Computed values

When Li3Cr3VO8 [C2/m] is calculated with r2SCAN+U, the cell volume V is 280.8 Å³, the number of formula units Z is 2 and the volume per atom is 9.360 Å³. We ran DFT (r2SCAN) on Zr4InGeN2 [P-6m2] and found that its conventional cell volume (Z = 1) is 133.4 Å³. When Cd5(SH)S4Cl [Pmn2_1, orthorhombic] is calculated with r2SCAN+rVV10, the volume of the conventional unit cell (24 atoms) is 573.6 Å³ and the volume per atom is 23.90 Å³. When ilmenite CdSnO3 [R-3, rhombohedral] is calculated with DFT-LDA, the cell volume (hexagonal axes) is 379.0 Å³ and the number of formula units Z is 6. When Cr3Pt9Ga4 [P4/mmm] is calculated with DFT (PBE), the volume of the conventional unit cell (16 atoms) is 240.2 Å³. We ran OFR2 on Hf2V6SiGe3 [C2, monoclinic] and found that its unit-cell volume (24 atoms) is 357.6 Å³. When Mg8Ta3NbO18 [P3, trigonal] is calculated with DFT (r2SCAN), the unit cell volume is 322.1 Å³ and the number of formula units Z is 1. When IrPd2Al4 [Cmmm, orthorhombic] is calculated with DFT (r2SCAN), the unit cell volume (Z = 2) is 213.0 Å³ and the volume per atom is 15.22 Å³. When Ca2Cu5N3 [P1, triclinic] is calculated with DFT (r2SCAN), the volume of the unit cell is 1050 Å³ and the number of formula units Z is 8. When CrHI [P6_3/mmc, hexagonal] is calculated with DFT (PBE), the unit cell volume (6 atoms) is 140.8 Å³ and the volume per atom is 23.47 Å³. We ran AM05 on orthorhombic LaInO3 [Pnma] and found that its volume of the conventional unit cell (Z = 4) is 279.0 Å³ and its volume per atom is 13.95 Å³. When MgCd3S4 [I-42m, tetragonal] is calculated with DFT (r2SCAN), the volume of the conventional unit cell is 394.9 Å³ and the number of formula units Z is 2. We ran MACE-MPA-0 (machine-learned potential) on InSe [I4/mcm] and found that its conventional cell volume is 468.7 Å³, its number of formula units Z is 8 and its volume per atom is 29.29 Å³. We ran MACE-MPA-0 (machine-learned potential) on ZrN [P6_3/mmc, hexagonal] and found that its volume of the conventional unit cell (Z = 2) is 49.11 Å³. When KBeVO4 [I-4, tetragonal] is calculated with DFT (r2SCAN), the cell volume V is 209.4 Å³ and the number of formula units Z is 2. When Ca8RhAg2 [C2/m, monoclinic] is calculated with DFT (r2SCAN), the unit cell volume is 673.2 Å³, the number of atoms in the cell is 22 and the volume per atom is 30.60 Å³. When LaYTl2Te2S2 [P2/m, monoclinic] is calculated with PET-MAD-S 1.6 (machine-learned potential), the conventional cell volume (8 atoms) is 264.6 Å³ and the volume per atom is 33.07 Å³. When Rb2NbO2N [Cmce, orthorhombic] is calculated with r2SCAN+rVV10, the cell volume (48 atoms) is 993.6 Å³. When NbRu3O8 [C2/m, monoclinic] is calculated with DFT (r2SCAN), the conventional cell volume is 260.3 Å³ and the number of atoms in the cell is 24. We ran DFT (r2SCAN) on Ca2TiSnO6 [Pmm2] and found that its unit cell volume (Z = 1) is 125.2 Å³ and its volume per atom is 12.52 Å³. When Li2Ti6O13 [C2/m, monoclinic] is calculated with DFT (r2SCAN), the cell volume is 520.0 Å³, the number of formula units Z is 2 and the volume per atom is 12.38 Å³. When LiPrO2 [P2_1/c, monoclinic] is calculated with MACE-MPA-0 (machine-learned potential), the volume of the conventional unit cell (16 atoms) is 205.7 Å³. We ran rMS-RPBEl on rhombohedral NiF3 [R-3c, rhombohedral] and found that its cell volume V (hexagonal axes, 24 atoms) is 281.4 Å³ and its volume per atom is 11.73 Å³. When Ta4ZnSnC2 [P-6m2] is calculated with DFT (PBEsol), the unit cell volume (Z = 1) is 117.7 Å³. When KHCl2 [R-3m, rhombohedral] is calculated with PET-MAD-S 1.6 (machine-learned potential), the unit-cell volume (hexagonal axes) is 366.5 Å³ and the number of formula units Z is 3. When aeschynite-type CaTa2O6 is calculated with DFT (r2SCAN), the unit cell volume is 446.4 Å³ and the number of formula units Z is 4. When Mg15TeSe2S12 [Imm2, orthorhombic] is calculated with DFT (r2SCAN), the unit-cell volume is 1114 Å³ and the number of formula units Z is 2. We ran SevenNet-0+D3(BJ) (machine-learned potential) on ZnHfSiO5 [C2/c, monoclinic] and found that its volume of the unit cell is 415.7 Å³ and its number of atoms in the cell is 32. When Zr2FeIr2CoGa2 [P-4m2, tetragonal] is calculated with DFT (PBEsol), the cell volume (8 atoms) is 116.9 Å³ and the volume per atom is 14.61 Å³. When Sb4Ta2O11 [P-1] is calculated with MACE-MPA-0+D3(BJ) (machine-learned potential), the conventional cell volume (Z = 2) is 496.3 Å³. When Mg2Ta2Sc [I4/mmm, tetragonal] is calculated with MS2, the unit-cell volume (10 atoms) is 197.8 Å³ and the volume per atom is 19.78 Å³. We ran DFT-LDA on YAg2Au2In [Imm2, orthorhombic] and found that its volume of the conventional unit cell (Z = 2) is 227.5 Å³.